DFT results

Compound & Case & Functional & Remark & Result \\
\hline
YAg(110) covered by TiN(100) & - & r2SCAN+rVV10 & - & work of separation 1.90 J/m²; shortest distance across 2.35 Å; contact potential -0.52 eV \\
chalcopyrite In$_{0.5}$Ga$_{0.5}$As & holes & r2SCAN + SOC & The undoped crystal's own electrons and holes change the coefficient by 10 μV/K or more up to 10¹⁸ per cm³ at 600 K and up to 10¹⁹ at 900 K, and the second set's often at heavier doping and lower temperature too. Those values, of which some even have their sign reversed, hang on the gap, and on giving electrons and holes the same relaxation time. r2SCAN usually makes a gap too narrow. HSE06 gives these bands a gap of 0.80 eV & highest power factor over relaxation time (300 K) 8.1 ×10¹⁰ W/(m K² s); highest power factor over relaxation time (600 K) 29 ×10¹⁰ W/(m K² s); highest power factor over relaxation time (900 K) 57 ×10¹⁰ W/(m K² s) \\